First-principles data

r²SCAN + spin-orbit coupling gives Na2In2GeSe6 (Cc, no. 9) a VB spin splitting of 32 meV, an α (VB spin splitting) of 0.42 eV Å, a conduction band spin-splitting energy of 0.00 meV and a spin-splitting parameter α of the conduction band of 0.06 eV Å.
r²SCAN + spin-orbit coupling predicts that SnTe2S6 (C2/m, no. 12) has a VB spin splitting of 0.00 meV, an α (VB spin splitting) of 0.00 eV Å, a conduction band spin-splitting energy of 0.00 meV and a spin-splitting parameter α of the conduction band of 0.00 eV Å.
r²SCAN + spin-orbit coupling predicts that Li3SrCuN2 (I41md, no. 109) has a VB spin splitting of 0.00 meV, a conduction band spin-splitting energy of 11 meV and a spin-splitting parameter α of the conduction band of 0.52 eV Å.
r²SCAN + spin-orbit coupling gives CsInP2S7 (C2, no. 5) a VB spin splitting of 0.00 meV and a conduction band spin-splitting energy of 4 meV.
r²SCAN + spin-orbit coupling gives NaSc(CN2)2 (Pbcn, no. 60) a VB spin splitting of 0.00 meV, an α (VB spin splitting) of 0.00 eV Å, a conduction band spin-splitting energy of 0.00 meV and a spin-splitting parameter α of the conduction band of 0.00 eV Å.
r²SCAN + spin-orbit coupling gives BaVN2 (Cmce, no. 64) a VB spin splitting of 0.00 meV, an α (VB spin splitting) of 0.00 eV Å, a conduction band spin-splitting energy of 0.00 meV and a spin-splitting parameter α of the conduction band of 0.00 eV Å.
r²SCAN + spin-orbit coupling predicts that LiTlCa2Cl6 (R3) has a VB spin splitting of 6 meV, a conduction band spin-splitting energy of 68 meV and a spin-splitting parameter α of the conduction band of 0.35 eV Å.
r²SCAN + spin-orbit coupling gives NaLiTeS3 (P21/m, no. 11) a VB spin splitting of 0.00 meV, an α (VB spin splitting) of 0.00 eV Å, a conduction band spin-splitting energy of 0.00 meV and a spin-splitting parameter α of the conduction band of 0.00 eV Å.
r²SCAN + spin-orbit coupling predicts that C30H22N4O8 (P-1, no. 2) has a VB spin splitting of 0.00 meV, an α (VB spin splitting) of 0.00 eV Å, a conduction band spin-splitting energy of 0.00 meV and a spin-splitting parameter α of the conduction band of 0.00 eV Å.
r²SCAN + spin-orbit coupling gives K3Tl3PtO8 (R-3m) a VB spin splitting of 0.00 meV, an α (VB spin splitting) of 0.00 eV Å, a conduction band spin-splitting energy of 0.00 meV and a spin-splitting parameter α of the conduction band of 0.00 eV Å.
r²SCAN + spin-orbit coupling predicts that YbBPO5 (P3221, no. 154) has a VB spin splitting of 2 meV and a conduction band spin-splitting energy of 0.00 meV.
r²SCAN + spin-orbit coupling gives Cs2Rb2KCuSb2 (R-3m, no. 166) a VB spin splitting of 0.00 meV, an α (VB spin splitting) of 0.00 eV Å, a conduction band spin-splitting energy of 0.00 meV and a spin-splitting parameter α of the conduction band of 0.00 eV Å.
r²SCAN + spin-orbit coupling predicts that sodium tetrathiotantalate (Fdd2, no. 43) has a VB spin splitting of 3 meV and a conduction band spin-splitting energy of 0.00 meV.
r²SCAN + spin-orbit coupling gives YScN2 (R-3m) a VB spin splitting of 0.00 meV, an α (VB spin splitting) of 0.00 eV Å, a conduction band spin-splitting energy of 0.00 meV and a spin-splitting parameter α of the conduction band of 0.00 eV Å.
r²SCAN + spin-orbit coupling gives Tl2Ca4O6(CO3) (Imm2, no. 44) a VB spin splitting of 0.00 meV and a conduction band spin-splitting energy of 0.00 meV.
r²SCAN + spin-orbit coupling gives Cs3SiTe3 (C2/m, no. 12) a VB spin splitting of 0.00 meV, an α (VB spin splitting) of 0.00 eV Å, a conduction band spin-splitting energy of 0.00 meV and a spin-splitting parameter α of the conduction band of 0.00 eV Å.
r²SCAN + spin-orbit coupling gives LiSrN (Pnma, no. 62) a VB spin splitting of 0.00 meV, an α (VB spin splitting) of 0.00 eV Å, a conduction band spin-splitting energy of 0.00 meV and a spin-splitting parameter α of the conduction band of 0.00 eV Å.
r²SCAN + spin-orbit coupling predicts that ZnC2S2O6F6 (R-3) has a VB spin splitting of 0.00 meV, an α (VB spin splitting) of 0.00 eV Å, a conduction band spin-splitting energy of 0.00 meV and a spin-splitting parameter α of the conduction band of 0.00 eV Å.
r²SCAN + spin-orbit coupling predicts that yttrium disulfide (Pnma, no. 62) has a VB spin splitting of 0.00 meV, an α (VB spin splitting) of 0.00 eV Å, a conduction band spin-splitting energy of 0.00 meV and a spin-splitting parameter α of the conduction band of 0.00 eV Å.
r²SCAN + spin-orbit coupling gives KHgF2 (Pm) a VB spin splitting of 3 meV and a conduction band spin-splitting energy of 0.00 meV.
r²SCAN + spin-orbit coupling gives C12H11N3O (P21, no. 4) a VB spin splitting of 0.00 meV and a conduction band spin-splitting energy of 0.00 meV.
r²SCAN + spin-orbit coupling predicts that C14H13BrN2PdS (P-1, no. 2) has a VB spin splitting of 0.00 meV, an α (VB spin splitting) of 0.00 eV Å, a conduction band spin-splitting energy of 0.00 meV and a spin-splitting parameter α of the conduction band of 0.00 eV Å.
r²SCAN + spin-orbit coupling predicts that BaSc2F8 (C2/m, no. 12) has a VB spin splitting of 0.00 meV, an α (VB spin splitting) of 0.00 eV Å, a conduction band spin-splitting energy of 0.00 meV and a spin-splitting parameter α of the conduction band of 0.00 eV Å.
r²SCAN + spin-orbit coupling gives Sr3Sc2Ge3O12 garnet a VB spin splitting of 0.00 meV, an α (VB spin splitting) of 0.00 eV Å, a conduction band spin-splitting energy of 0.00 meV and a spin-splitting parameter α of the conduction band of 0.00 eV Å.
r²SCAN + spin-orbit coupling gives Ac2ONF (P3m1, no. 156) a VB spin splitting of 530 meV and a conduction band spin-splitting energy of 0.00 meV.
r²SCAN + spin-orbit coupling predicts that C10H14Cl2F5N3Ti (C2/c, no. 15) has a VB spin splitting of 0.00 meV, an α (VB spin splitting) of 0.00 eV Å, a conduction band spin-splitting energy of 0.00 meV and a spin-splitting parameter α of the conduction band of 0.00 eV Å.
r²SCAN + spin-orbit coupling predicts that KCeCuTe3 (Cmcm, no. 63) has a VB spin splitting of 0.00 meV, an α (VB spin splitting) of 0.00 eV Å, a conduction band spin-splitting energy of 0.00 meV and a spin-splitting parameter α of the conduction band of 0.00 eV Å.
r²SCAN + spin-orbit coupling gives SrCd5Cl12 (C2/m, no. 12) a VB spin splitting of 0.00 meV, an α (VB spin splitting) of 0.00 eV Å, a conduction band spin-splitting energy of 0.00 meV and a spin-splitting parameter α of the conduction band of 0.00 eV Å.
r²SCAN + spin-orbit coupling gives C9H8N2O7 (Fdd2) a VB spin splitting of 0.00 meV and a conduction band spin-splitting energy of 0.00 meV.
r²SCAN + spin-orbit coupling predicts that ReP3 (Pnma, no. 62) has a VB spin splitting of 0.00 meV, an α (VB spin splitting) of 0.00 eV Å, a conduction band spin-splitting energy of 0.00 meV and a spin-splitting parameter α of the conduction band of 0.00 eV Å.
r²SCAN + spin-orbit coupling predicts that Tl2NbOF5 (I4mm) has a VB spin splitting of 0.00 meV, a conduction band spin-splitting energy of 10 meV and a spin-splitting parameter α of the conduction band of 0.07 eV Å.
r²SCAN + spin-orbit coupling predicts that RbBaPaSe4 (I4mm, no. 107) has a VB spin splitting of 0.00 meV, an α (VB spin splitting) of 0.05 eV Å and a conduction band spin-splitting energy of 0.00 meV.